First-principles data

[r2SCAN meta-GGA] Ti3Ni3SiP2 [P-62m, hexagonal]: decomposition energy (negative if stable) = 9 meV per atom
[r2SCAN+rVV10] Sn2OClF [Cmme, orthorhombic]: decomposition energy (negative if stable) = 30 meV per atom